Calculated properties

diamond cubic Si in Fd-3m, substitutional Ag impurity (Ag<sub>Si</sub>)
functional: r²SCAN with HSE06 band edges
emission width at 300 K (electron capture at charge +1): 0.20 eV

Li<sub>2</sub>NiF<sub>4</sub> in Imma
functional: r²SCAN+U shifted to the HSE06 gap
refractive index at long wavelengths: 1.45
electronic permittivity: 2.10
refractive index at 589 nm: 1.46
birefringence at long wavelengths: 0.015
birefringence at 589 nm: 0.016
Abbe number: 84

HfZrO<sub>4</sub> in Cmmm, 3 GPa
functional: HSE06+BSE
binding energy of the lowest direct exciton: 0.434 eV
refractive index at 589 nm with excitons: 2.210

CaPbCdCl<sub>6</sub> in P-31c
functional: r²SCAN+rVV10
computed least direct gap: 4.23 eV
computed band gap with spin-orbit coupling: 3.55 eV

HfZrSi2O8 in P-42m
functional: HSE06
volume: 10.2 Å³ per atom

RhIrIn<sub>2</sub> in Fm-3m
functional: r2SCAN
volume: 16.6 Å³ per atom

CaZrO<sub>3</sub>(010) on a cubic PbTiO<sub>3</sub>(100) substrate
functional: r²SCAN+rVV10
work of separation: 3.04 J/m²
shortest distance across: 1.92 Å
interface dipole: -1.81 eV

InV<sub>9</sub>S<sub>12</sub> in R-3
functional: r2SCAN
hole mass (in the ab plane): 3.8 m_e
hole mass (along c): 8.0 m_e

Ba<sub>2</sub>AuIn in P4/mmm
functional: r2SCAN
states at the Fermi level: 0.54 per eV per atom

HfZrZn<sub>2</sub>Al in Amm2
functional: r2SCAN
plasma frequency: 3.26 eV
rms Fermi velocity: 4.17 ×10⁵ m/s
resistivity times mean free path: 20.6 ×10⁻¹⁶ Ω m²
lowest plasma frequency: 2.74 eV
highest plasma frequency: 4.04 eV
resistivity times mean free path along best axis: 13.7 ×10⁻¹⁶ Ω m²

NaCl-type LaSe
functional: WC
computed band gap: 0.00 eV
experimental value: band gap = 0 eV (NaCl type, a metal, no gap)

BeTe(110) on a SiS<sub>2</sub>(010) substrate, lattice match 3
functional: r²SCAN+rVV10
work of separation: 0.176 J/m²
shortest distance across: 3.61 Å
interface dipole: 0.0627 eV